DFT results

Crystal & Symmetry & Case & Method & Remark & Enthalpy of formation [eV/atom] \\
\hline
BiTeF & P6$_{3}$mc, hexagonal & - & PET-MAD-S 1.6 (machine-learned potential) & - & -1.23 \\
Ca$_{2}$LaPI$_{4}$ & P3m1, trigonal & - & r2SCAN & - & -1.81 \\
Ta$_{4}$MnCo & I422, tetragonal & - & r2SCAN & - & -0.05 \\
kagome-staircase Ni$_{3}$V$_{2}$O$_{8}$ & - & - & LDA & - & -1.82 \\
Ta2NbRuPt2 & Pmma & - & r2SCAN & - & -0.51 \\
TlHgFeF$_{6}$ & P-31c, trigonal & - & r2SCAN+U & - & -2.13 \\
Pt$_{3}$Au$_{8}$ & C2/m, monoclinic & - & LAK & doubtful: it includes the strain energy of another functional's geometry & 0.08 \\
VTiCN & I4$_{1}$md, tetragonal & - & r2SCAN & - & -1.20 \\
AgTaO2F2 & P21/m & - & r2SCAN & - & -2.56 \\
Nb$_{2}$Ge & Pmmn, orthorhombic & - & r2SCAN & - & -0.43 \\
Y$_{8}$TiSi$_{7}$O$_{28}$ & Cm, monoclinic & ISPIN = 1 & r2SCAN0 & - & -3.59 \\
ScVSb & I4/mmm, tetragonal & - & MS0 & - & -0.59 \\